Calculated properties

| Compound | Space group | Method | Result | expt. |
|---|---|---|---|---|
| SrCaMgSbP | Cmc21 | r2SCAN+rVV10 | pressure coefficient of the band gap dE_g/dP -29.7 meV/GPa; calculated bandgap volume deformation potential αV 1.28 eV; calculated derivative of the smallest direct gap with respect to ln V 0.92 eV; bulk modulus 43.2 GPa | - |
| C₈H₁₀Cl₂N₆Zn | C2/c, #15 | r2SCAN+rVV10 | pressure coefficient of the band gap dE_g/dP -158 meV/GPa; calculated bandgap volume deformation potential αV 2.01 eV; calculated derivative of the smallest direct gap with respect to ln V 1.73 eV; bulk modulus 12.7 GPa | - |
| Zn₂P₂Se₆ | R3̄, #148 | r2SCAN+rVV10 | pressure coefficient of the band gap dE_g/dP 53.5 meV/GPa; calculated bandgap volume deformation potential αV -1.37 eV; calculated derivative of the smallest direct gap with respect to ln V -1.13 eV; bulk modulus 25.6 GPa | - |
| K₄P₂O₆·4H₂O | Cc, #9 | r2SCAN meta-GGA | pressure coefficient of the band gap dE_g/dP 157 meV/GPa; calculated bandgap volume deformation potential αV -5.28 eV; calculated derivative of the smallest direct gap with respect to ln V -5.41 eV; bulk modulus 33.7 GPa | - |
| Ba2CoGe2O7 | P-421m | r2SCAN+U | pressure coefficient of the band gap dE_g/dP 7.8 meV/GPa; calculated bandgap volume deformation potential αV -0.64 eV; calculated derivative of the smallest direct gap with respect to ln V -0.53 eV; logarithmic volume derivative of the magnetic moment 0.01; bulk modulus 82.6 GPa | - |
| C₁₆H₁₆I₂O₁₄Zn₂ | C2, #5 | r2SCAN+rVV10 | pressure coefficient of the band gap dE_g/dP -101 meV/GPa; calculated bandgap volume deformation potential αV 1.76 eV; calculated derivative of the smallest direct gap with respect to ln V 1.54 eV; bulk modulus 17.4 GPa | - |
| CaVF5 | C2/c | r2SCAN+U | pressure coefficient of the band gap dE_g/dP -4.4 meV/GPa; calculated bandgap volume deformation potential αV 0.35 eV; calculated derivative of the smallest direct gap with respect to ln V 0.35 eV; logarithmic volume derivative of the magnetic moment 0.08; bulk modulus 80.7 GPa | - |
| C₁₀H₁₈N₂O₂ | P1̄, #2 | r2SCAN+rVV10 | pressure coefficient of the band gap dE_g/dP -53.0 meV/GPa; calculated bandgap volume deformation potential αV 0.51 eV; calculated derivative of the smallest direct gap with respect to ln V 1.00 eV; bulk modulus 9.6 GPa | - |
| Bi₂Ge₂Te₅ | R3m, #160 | r2SCAN+rVV10 | pressure coefficient of the band gap dE_g/dP -75.8 meV/GPa; calculated bandgap volume deformation potential αV 2.26 eV; calculated derivative of the smallest direct gap with respect to ln V 1.30 eV; bulk modulus 29.8 GPa | - |
| CaO₂ | Pna2₁, #33 | r2SCAN meta-GGA | pressure coefficient of the band gap dE_g/dP 24.5 meV/GPa; calculated bandgap volume deformation potential αV -2.48 eV; calculated derivative of the smallest direct gap with respect to ln V -2.40 eV; bulk modulus 101 GPa | - |
| SiO2 | Ibam | r2SCAN meta-GGA | pressure coefficient of the band gap dE_g/dP 98.6 meV/GPa; calculated bandgap volume deformation potential αV -2.86 eV; calculated derivative of the smallest direct gap with respect to ln V -2.09 eV; bulk modulus 29.0 GPa | SiO2 (amorphous): bulk modulus 38 GPa (293 K) |
| BaMgVF₆ | P3̄1c, #163 | r2SCAN+U | pressure coefficient of the band gap dE_g/dP 30.1 meV/GPa; calculated bandgap volume deformation potential αV -1.98 eV; calculated derivative of the smallest direct gap with respect to ln V -2.02 eV; logarithmic volume derivative of the magnetic moment 0.01; bulk modulus 65.7 GPa | - |
| TiW(PO₄)₃ | R3c, #161 | r2SCAN+U | pressure coefficient of the band gap dE_g/dP 26.7 meV/GPa; calculated bandgap volume deformation potential αV -1.69 eV; calculated derivative of the smallest direct gap with respect to ln V -1.70 eV; logarithmic volume derivative of the magnetic moment -0.01; bulk modulus 63.4 GPa | - |
| MgNiO₃ | R3̄, #148 | r2SCAN+U | pressure coefficient of the band gap dE_g/dP 12.1 meV/GPa; calculated bandgap volume deformation potential αV -2.25 eV; calculated derivative of the smallest direct gap with respect to ln V -2.33 eV; bulk modulus 186 GPa | - |
| C₁₃H₉ClO₂ | P1̄, #2 | r2SCAN+rVV10 | pressure coefficient of the band gap dE_g/dP -52.0 meV/GPa; calculated bandgap volume deformation potential αV 0.61 eV; calculated derivative of the smallest direct gap with respect to ln V 0.50 eV; bulk modulus 11.7 GPa | - |
| Cu₂ZrS₃ | C2/m, #12 | r2SCAN meta-GGA | pressure coefficient of the band gap dE_g/dP -30.3 meV/GPa; calculated bandgap volume deformation potential αV 1.47 eV; calculated derivative of the smallest direct gap with respect to ln V 1.03 eV; bulk modulus 48.5 GPa | - |
| BaFeN₃ | Cmcm, #63 | r2SCAN meta-GGA | pressure coefficient of the band gap dE_g/dP -20.5 meV/GPa; calculated bandgap volume deformation potential αV 1.61 eV; calculated derivative of the smallest direct gap with respect to ln V 0.37 eV; logarithmic volume derivative of the magnetic moment 1.06; bulk modulus 78.5 GPa | - |
| ScAlF₆ | Fm3̄m, #225 | r2SCAN meta-GGA | pressure coefficient of the band gap dE_g/dP 60.0 meV/GPa; calculated bandgap volume deformation potential αV -6.90 eV; calculated derivative of the smallest direct gap with respect to ln V -6.90 eV; bulk modulus 115 GPa | - |
| C₁₄H₈ClCuN₅O₄ | Cc, #9 | r2SCAN+rVV10 | pressure coefficient of the band gap dE_g/dP -28.1 meV/GPa; calculated bandgap volume deformation potential αV 0.43 eV; calculated derivative of the smallest direct gap with respect to ln V 0.70 eV; bulk modulus 15.5 GPa | - |
| Na₂SiO₂(OH)₂·4H₂O | P1̄, #2 | r2SCAN+rVV10 | pressure coefficient of the band gap dE_g/dP 133 meV/GPa; calculated bandgap volume deformation potential αV -4.98 eV; calculated derivative of the smallest direct gap with respect to ln V -4.95 eV; bulk modulus 37.3 GPa | - |
| Y₁₁Ta₅O₂₈ | C2/m, #12 | r2SCAN meta-GGA | pressure coefficient of the band gap dE_g/dP 1.6 meV/GPa; calculated bandgap volume deformation potential αV -0.29 eV; bulk modulus 180 GPa | - |
| Ba₂Si | Fm3̄m, #225 | r2SCAN meta-GGA | pressure coefficient of the band gap dE_g/dP -36.3 meV/GPa; calculated bandgap volume deformation potential αV 0.82 eV; calculated derivative of the smallest direct gap with respect to ln V 0.82 eV; bulk modulus 22.5 GPa | - |
| MgSn₅Te₆ | C2/m, #12 | r2SCAN+rVV10 | pressure coefficient of the band gap dE_g/dP -77.1 meV/GPa; calculated bandgap volume deformation potential αV 3.61 eV; calculated derivative of the smallest direct gap with respect to ln V 2.81 eV; bulk modulus 46.8 GPa | - |
| Sn(SeO₃)₂ | Pa3̄, #205 | r2SCAN meta-GGA | pressure coefficient of the band gap dE_g/dP 126 meV/GPa; calculated bandgap volume deformation potential αV -5.17 eV; bulk modulus 41.2 GPa | - |